K$_{4}$B$_{10}$O$_{19}$H$_{4}$ in C2/c, potassium vacancy defect, crystallographic site 8f, atomic coordinates (0.22, 0.39, 0.35) by r2SCAN with HSE06 band edges (remark: further charges may be stable) -> acceptor level (0/-1) above E$_{v}$ 2.32 eV, acceptor level (0/-1) below E$_{c}$ 4.69 eV
sillenite Bi$_{12}$GeO$_{20}$, tin on the bismuth site by r2SCAN with HSE06 band edges -> transition level (+1/-1) above E$_{v}$ 2.06 eV, transition level (+1/-1) below E$_{c}$ 1.56 eV